Simulation summary

[HSE06 hybrid DFT] RbNaTcO4 [I-4, No. 82]: maximum absolute site-projected moment within Tc spheres = 0.44 μ_B
[r2SCAN meta-GGA] Ca2FeNi3As4 [P-4m2, No. 115]: electric field gradient Vzz at Ca = 0.46 ×10²¹ V/m², Ca quadrupolar asymmetry parameter ηQ = 0.05, unsigned quadrupole coupling constant (QCC) of Ca = 0.458 MHz, highest ν_NQR(Ca) = 0.098 MHz, electric field gradient Vzz at Fe = -1.14 ×10²¹ V/m², Fe quadrupolar asymmetry parameter ηQ = 0.00
[r2SCAN+rVV10] Rb3La2PaSe6 [C2/m, No. 12]: mean Bader effective charge QB of Rb = 0.78 e, mean Bader effective charge QB of La = 1.80 e, mean Bader effective charge QB of Pa = 2.01 e, mean Bader effective charge QB of Se = -1.33 e
[GGA-PBEsol] LaCrP2O8 [P-3, No. 147], neutral hydrogen interstitial, 36-site supercell: theoretical electronic gap between occupied and empty levels = 0.000 eV
[r2SCAN+rVV10 shifted to the HSE06 gap] Ba2CeS4 [Pbam, No. 55]: a-axis refractive index at 589 nm = 2.47, real part of the refractive index for E ∥ b at 589 nm = 2.56, refractive index at 589 nm for light polarized along c = 2.62
[r2SCAN meta-GGA] Rh3IrB3 [R-3, No. 148]: average volume per atom = 11 Å^3/atom
[r2SCAN+D3(BJ)-ATM+SOC] ordered W0.5Mo0.5SSe [P2/m, No. 10] (remark: doubtful: it includes the strain energy of another functional's geometry): formation energy from the elements = -0.8 eV atom⁻¹
[r2SCAN meta-GGA] Cu2Ge3O8 [C2/m, No. 12]: per-axis rms displacement of Cu atoms from equilibrium at 298 K = 0.072 angstrom, per-axis rms displacement of Ge atoms from equilibrium at 298 K = 0.059 angstrom, per-axis rms displacement of O atoms from equilibrium at 298 K = 0.068 angstrom
[GGA-PBEsol] Zn3Ga3Si2TaO14 [P321, No. 150]: formation energy from the elements = -2.1 eV atom⁻¹
[r2SCAN and HSE06] KFe2S3 [Cmcm, No. 63]: highest longitudinal-optic (LO) polar mode frequency = 418 cm^-1
[r2SCAN meta-GGA] LaMn2C2 [I4/mmm, No. 139]: compression modulus = 144 GPa
[GGA-PBEsol] Cu2CdSnSeTe3 [Cm, No. 8]: formation energy from the elements = -0.2 eV atom⁻¹
[r2SCAN meta-GGA] ordered CaAl1.5Ga2.5 [Amm2, No. 38] (remark: doubtful): relative energy E_rel (reference: C222 ordering) = 65.85 meV atom⁻¹
[r2SCAN+rVV10] LaAg5Te4 [Immm] (remark: has imaginary modes; may be too low, without LO-TO splitting): highest lattice vibrational frequency = 155 cm^-1
[r2SCAN meta-GGA] Ba2Ta6O15(TeO3)2 [C2/m, No. 12]: mass density = 7.12 g/cc
[r2SCAN meta-GGA] BaCa6O(PO4)4 [R-3m, No. 166]: E_hull = 0.0 meV atom⁻¹, cohesive energy Ec = 5.90 eV atom⁻¹, mass density = 3.53 g/cc
[HSE06 hybrid DFT] C14H8Cl2O2 [P2/c, No. 13]: theoretical energy gap = 3.5 eV
[Boltzmann equation in the hybrid HSE06] TlPbCuSiO4 [P2_1/c, No. 14], temperature: 300 (remark: relaxed again to a volume 8% larger than its try's): mean phonon thermal conductivity at room temperature from Boltzmann transport with the HSE06 hybrid functional = 0.50 W m-1 K-1, smallest principal value of the HSE06 BTE lattice thermal conductivity tensor at room temperature = 0.31 W m-1 K-1, ratio of κL along the most conductive direction to that along the least conductive at room temperature (Boltzmann transport, HSE06) = 2.28, mean relative phonon linewidth at room temperature (HSE06) = 5.5 %, relative coherence contribution to the lattice thermal conductivity at room temperature (HSE06) = 42 %
[DD-RSH-CAM] Al2SiO5 [Pnnm, No. 58], aluminum antisite on the silicon site: trap level Et − Ev (+1/0) = 2.73 eV, donor ionization energy (+1/0) = 6.66 eV, acceptor ionization energy (0/−1) = 2.92 eV, trap depth Ec − Et (0/−1) = 6.48 eV
[r2SCAN meta-GGA] Fe3Ni5Al [Cmmm, No. 65]: formation energy from the elements = -0.2 eV atom⁻¹
[r2SCAN meta-GGA] SrHfWO6 [P-31c, No. 163], temperature: 600 K: frequency at 50% cumulative lattice thermal conductivity for 100 nm grains = 54 cm^-1, frequency at 90% cumulative lattice thermal conductivity for 100 nm grains = 203 cm^-1
[r2SCAN meta-GGA] Sc6CoCu5 [Immm, No. 71]: average volume per atom = 17 Å^3/atom
[r2SCAN + SOC] K2P3 [Fmmm] (remark: The undoped crystal's own electrons and holes change the coefficient by 10 μV/K or more up to 10¹⁸ per cm³ at 900 K, and the second set's often at heavier doping and lower temperature too. Those values hang on the gap, and on giving electrons and holes the same relaxation time. r2SCAN usually makes a gap too narrow. HSE06 gives these bands a gap of 1.28 eV): intrinsic S at 600 K = -73 uV/K, intrinsic S at 900 K = -9 uV/K
[r2SCAN + SOC] La2CuMnO6 [C2/m, No. 12]: Cu orbital moment for magnetization along the b axis = 0.029 μ_B, Mn orbital moment for magnetization along the b axis = -0.016 μ_B, μ_orb of Cu (spins ∥ [−0.16 0 1]) = 0.029 μ_B, μ_orb of Mn (spins ∥ [−0.16 0 1]) = -0.014 μ_B